DFT results

rock-salt SrS was studied in MACE-MPA-0 (machine-learned potential), where its volume of the conventional unit cell equals 222.6 Å³ and its number of atoms in the cell equals 8. orthorhombic In3GaAs3Bi (Amm2, no. 38) was studied in r2SCAN+D4, where its cell volume V (16 atoms) equals 465.2 Å³. Within r2SCAN, orthorhombic IrMo5Nb6 (Immm, no. 71) is found to have a unit cell volume (24 atoms) of 397.4 Å³ and a volume per atom of 16.56 Å³. monoclinic InAl2B3Sb3As3 (Cm, no. 8) was studied in PBEsol, where its conventional cell volume (Z = 2) equals 510.7 Å³ and its volume per atom equals 21.28 Å³. Within PBE, Mg2TiSiO6 (R3) is found to have a unit-cell volume (hexagonal axes) of 289.2 Å³ and a number of atoms in the cell of 30. orthorhombic YLa3Ge2C (Immm, no. 71) was studied in r2SCAN, where its unit cell volume (Z = 2) equals 385.3 Å³ and its volume per atom equals 27.52 Å³. Within PET-OMat-S (machine-learned potential), Sc3Ni2Hg (P4/mmm) is found to have a conventional cell volume of 107.1 Å³ and a number of formula units Z of 1. monoclinic MoV2NiO9 (C2/m, no. 12) was studied in r2SCAN+U+rVV10, where its cell volume (Z = 4) equals 596.4 Å³. Within HISS+SOC, tetragonal AuAgBeGeO4 (I-4, no. 82) is found to have a conventional cell volume of 188.4 Å³, a number of formula units Z of 2 and a volume per atom of 11.77 Å³. hexagonal Zr6Si2Al (P-62m, no. 189) was studied in PET-OMAD-S (machine-learned potential), where its unit-cell volume (Z = 1) equals 177.7 Å³. Within rev-vdW-DF2, hexagonal BN is found to have a cell volume (4 atoms) of 35.98 Å³. Within LDA, monoclinic InAlCaO4 (P2_1/m, no. 11) is found to have a volume of the conventional unit cell of 165.3 Å³ and a number of formula units Z of 2. Within EAM (force field), CoAg2Cu2 (I4/mmm) is found to have a unit-cell volume (Z = 2) of 141.9 Å³. monoclinic SiGeS2Se2 (P2_1, no. 4) was studied in r2SCAN+D3(BJ), where its volume of the conventional unit cell equals 307.1 Å³, its number of formula units Z equals 2 and its volume per atom equals 25.59 Å³. Within SevenNet-0 (machine-learned potential), trigonal Fe2SrO6 (P-31m, no. 162) (remark: not the ground state) is found to have a unit-cell volume (9 atoms) of 118.2 Å³. Within SevenNet-l3i5 (machine-learned potential), tetragonal BiSnInMg (P4mm, no. 99) is found to have a volume of the unit cell of 109.4 Å³ and a number of formula units Z of 1. Within r2SCAN, trigonal Cu2PdH2 (P-3m1, no. 164) is found to have a volume of the unit cell of 43.95 Å³ and a number of formula units Z of 1. Within r2SCAN, trigonal AlLiP2S6 (P312, no. 149) is found to have a conventional cell volume (Z = 1) of 200.5 Å³. Within r2SCAN, tetragonal InPd2Pr2 (P4/mbm, no. 127) is found to have a conventional cell volume (Z = 2) of 242.0 Å³. Within PBE, BeP2N4 (Fd-3m) is found to have a unit cell volume (56 atoms) of 432.3 Å³. Within LDA+U, orthorhombic MnMgO3 (Cmcm, no. 63) (remark: not the ground state) is found to have a cell volume (Z = 4) of 263.6 Å³. Within r2SCAN, Nb6SiSb (F4132) is found to have a conventional cell volume (64 atoms) of 1122 Å³. PdAuSb2 (P-3m1) was studied in r2SCAN+SOC, where its unit cell volume (4 atoms) equals 88.55 Å³ and its volume per atom equals 22.14 Å³. Within r2SCAN, KBi2FeO6 (P21) is found to have a unit cell volume (20 atoms) of 268.6 Å³. Within r2SCAN, trigonal AlGeO3 (P-31m, no. 162) is found to have a unit cell volume (10 atoms) of 116.5 Å³. monoclinic Ca2SiO4 (C2/c, no. 15) was studied in HSE06, where its conventional cell volume (28 atoms) equals 382.1 Å³. rhombohedral Mg6S5Te (R3, no. 146) was studied in WC, where its volume of the unit cell (hexagonal axes, Z = 3) equals 884.4 Å³. Within r2SCAN+rVV10, cubic VLi3S4 (P-43m, no. 215) is found to have a volume of the unit cell (8 atoms) of 202.3 Å³ and a volume per atom of 25.29 Å³. Within r2SCAN+rVV10, triclinic KNa5C6O12 (P-1, no. 2) is found to have a unit cell volume of 571.2 Å³ and a number of atoms in the cell of 48. Within PBEsol, beta-Sn (I41/amd) is found to have a unit cell volume (4 atoms) of 106.7 Å³. Within LDA, tetragonal ZnCd2Mg2Se5 (I-4m2, no. 119) is found to have a conventional cell volume of 505.3 Å³, a number of atoms in the cell of 20 and a volume per atom of 25.27 Å³. orthorhombic SnMoS4 (Cmmm, no. 65) was studied in PET-OMat-S (machine-learned potential), where its cell volume equals 262.1 Å³ and its number of formula units Z equals 2.